Calculated properties

## WPt₅Al₄ in P4/mmm, #123
DFT (PBEsol) results
lowest zone-centre optic mode frequency (negative when imaginary): 34.32 cm⁻¹

## Pd2Pt2Al in I4/mmm, +3% uniaxial strain along [100]
r2SCAN meta-GGA results
volume per atom: 14.8 A^3/atom

## a-Si₅₁H₄₉ (mass density 1.760 g cm⁻³)
r2SCAN+rVV10 results
remark: a learned potential made the glass
glass-limit thermal conductivity at 300 K from Cahill's formula: 1.0 W/(m K)
Cahill minimum lattice thermal conductivity κ_min at high temperature: 1.2 W/(m K)
compressional wave velocity: 5.67 km/s
S-wave velocity: 3.23 km/s

## Ba5N4 in Cmce
r2SCAN meta-GGA results
directionally averaged hole effective mass (harmonic mean): 0.621 m₀

## In2B3N5 in I-4m2, at 2 GPa
PET-OMat-S (machine-learned potential) results
lowest zone-centre optic mode frequency (negative when imaginary): 38.69 cm⁻¹

## SrIn₄Ge₂ in Cmmm, #65
r2SCAN meta-GGA results
unscreened intraband plasma energy: 5.52 eV
minimum unscreened plasma energy over polarizations: 4.94 eV
energy of the lowest plasmon mode: 11.62 eV
Q_LSP (−ε′/ε″) at 633 nm: 0.63
solar absorptance of an opaque sample: 26 %
T_vis of a 10 nm film: 17 %

## Ho₅PdBi₂ in Pnma, #62
r2SCAN+rVV10 results
net spin magnetisation M_spin of the non-4f electrons with SOC: 0.97 μB per formula unit

## C₆H₅Cu₂N₅ in P2₁/c, #14, sulfur on the nitrogen site, at (0.29, 0.06, 0.78) on a 4e lattice site
r2SCAN+rVV10 with HSE06 band edges results
remark: further charges may be stable
0–0 transition energy for electron capture starting from charge state +1: 1.58 eV
dFC (electron capture, initial charge state +1): 0.17 eV
average phonon energy ⟨ħω⟩ for electron trapping at a defect of charge +1: 80 meV
classical barrier height Eb for radiationless electron capture at defect charge +1: 2.98 eV
luminescence band maximum for radiative capture of an electron by the defect with charge +1: 1.41 eV
luminescence band width at 300 K for capture of an electron by the defect with charge +1: 0.28 eV

## Sc2FeC2 in C2/m
r2SCAN meta-GGA results
shear modulus: 73 GPa
E-modulus: 182 GPa

## YRu₂P₂ in I4/mmm, #139, under +3.38% shear between [100] and [001]
PBEsol+DMFT results
largest paramagnetic-state d-shell local moment at long times: 0.040 μ_B
max. d-shell μ_inst: 1.440 μ_B
m*/m_band: 1.072

## Bi₂MgHfO₆ in R3, #146, p-type conduction
HSE06 + SOC results
thermopower at 300 K for a doping level of 1e+18 cm⁻³: 779 μV/K
thermopower at 300 K for a doping level of 1e+19 cm⁻³: 581 μV/K
thermopower at 300 K for a doping level of 1e+20 cm⁻³: 383 μV/K
thermopower at 300 K for a doping level of 1e+21 cm⁻³: 193 μV/K

## KNiUSe₃ in Cmcm, #63
r2SCAN+rVV10 results
first-neighbor distance r(Ni–Se): 2.40 angstrom
first-neighbor distance r(U–Se): 2.80 angstrom
first-neighbor distance r(K–Se): 3.28 angstrom

## Cs₂InBiI₆ in R3, #146
r2SCAN meta-GGA results
remark: doubtful
effective mass of electrons: 0.16 m₀

## La₂Cu₃GaGe₄ in P4̄m2, #115
r2SCAN meta-GGA results
EFG Vzz (La): 4.93 ×10²¹ V/m²
EFG asymmetry (La): 0.69
abs(CQ) for La: 24.6 MHz
maximum lanthanum nuclear quadrupole resonance (NQR) frequency: 5.00 MHz
EFG Vzz (Ga): -4.63 ×10²¹ V/m²
EFG asymmetry (Ga): 0.00

## aragonite-type PrBO₃, p-type conduction
HSE06 hybrid DFT results
maximum PF/τ at 300 K: 14 ×10¹⁰ W/(m K² s)
maximum PF/τ at 600 K: 31 ×10¹⁰ W/(m K² s)
maximum PF/τ at 900 K: 44 ×10¹⁰ W/(m K² s)

## Ti₂MoCo₉ in R3m, #160, neutral missing cobalt atom (site 1 of 3), 36 atoms/cell
SG4 results
electronic density of states near the Fermi level (within about 0.4 eV): 1.326 states/eV per atom

## tetragonal YOF in P4/nmm
HSE06+BSE results
binding energy of the first direct exciton: 1.003 eV
optical gap (lowest bright exciton): 6.123 eV
n at 589 nm including e–h interaction: 1.894
experiment: refractive index = 1.682 (tetragonal, at 589 nm, least principal value)

## Cu2RhGe in Fmmm
r2SCAN meta-GGA results
intraband plasma frequency: 4.66 eV
RMS Fermi velocity: 4.47 ×10⁵ m/s
electrical resistivity times electron MFP: 11.7 ×10⁻¹⁶ Ω m²
lowest free-carrier plasma energy: 3.59 eV
highest plasma frequency ωp in any direction: 5.40 eV
resistivity scaling figure of merit ρλ for the best axis: 8.77 ×10⁻¹⁶ Ω m²

## CsCuAlF₆ in Imma, #74
r2SCAN shifted to the HSE06 gap results
long-wavelength index of refraction: 1.44
electronic contribution to the dielectric constant: 2.08
refractive index n (λ = 589 nm): 1.45
long-wavelength refractive-index anisotropy: 0.039
birefringence (λ = 589 nm): 0.043
Vd: 92

## CsCoZrSe₃ in P2₁/m, #11
r2SCAN+rVV10 results
first-neighbor distance r(Co–Se): 2.41 angstrom
first-neighbor distance r(Zr–Se): 2.64 angstrom
first-neighbor distance r(Cs–Se): 3.50 angstrom

## Bi4MnSe7 in Cm
r2SCAN+rVV10 results
ΔE_hull: 21 meV/atom
atomization energy per atom: 3.21 eV atom⁻¹
volumetric mass density: 7.25 g/cm3
formation enthalpy with spin-orbit coupling: -0.413 eV atom⁻¹

## Ba₃Au₂Al₂O₅ in I2₁3, #199, temperature: 300
r2SCAN meta-GGA results
c-axis lattice thermal conductivity at 300 K from the Boltzmann transport equation with r2SCAN: 1.06 W/(m K)

## Mn(SCN)₂ in C2/m, #12
r2SCAN+rVV10 results
elastic constant C46: 1.5 GPa

## RbAs in P2₁2₁2₁, #19
r2SCAN and r2SCAN+rVV10 results
static dielectric constant: 9.8